InSe (0001) [P-6m2] on an InSiTe3 (0001) substrate | r²SCAN+rVV10 with HSE06 band edges | ΔEv (InSe relative to InSiTe3): -0.15 eV | ΔEc (InSe relative to InSiTe3): 0.08 eV
C16H4AgCl4N8 (I41/a) | r²SCAN+rVV10 | Drude plasma frequency: 0.86 eV | r.m.s. Fermi speed: 1.59 ×10⁵ m/s | ρλ: 114 ×10⁻¹⁶ Ω m² | lowest Drude plasma frequency: 0.36 eV | max. plasma freq.: 1.40 eV | ρ0λ along the best axis: 45.1 ×10⁻¹⁶ Ω m²